Formula & Space group & Theory & Cell volume (28 atoms) [Å³] & Volume per atom [Å³] \\
\hline
MgAlBO4 & Pnma & r2SCAN meta-GGA & 242.2 & 8.650 \\